Computed values

formula & symmetry & case & method & Os isomer shift relative to a ¹⁸⁹Ir source [mm/s] \\
\hline
Yb2MgOsO6 & R-3 & 189Os nuclear gamma resonance (NGR) spectrum & DFT-r2SCAN & 0.02 \\
Cs4Pr6OsI13 & C2/m & 189Os nuclear gamma resonance (NGR) spectrum & r2SCAN+rVV10 & -2.86 \\
Os3Sn7 & Im-3m & 189Os nuclear gamma resonance (NGR) spectrum & DFT-r2SCAN & 0.90 \\
Rb3LiOsO4 & C2/c & 189Os nuclear gamma resonance (NGR) spectrum & DFT-r2SCAN & -2.02 \\